HSE06 hybrid DFT run on orthorhombic Li₂TlCl₃ [Immm] finished: unit cell volume = 274.4 Å³, number of atoms in the cell = 12, volume per atom = 22.87 Å³
RPBE run on delta-Y₂S₃ finished: unit cell volume = 742.8 Å³, number of formula units Z = 6, volume per atom = 24.76 Å³
PET-OMat-S (machine-learned potential) run on alpha-MnAs finished: unit cell volume (4 atoms) = 63.26 Å³
MACE-MPA-0 (machine-learned potential) run on HfTaSi2C4 [P3m1] finished: unit cell volume = 102.3 Å³, number of formula units Z = 1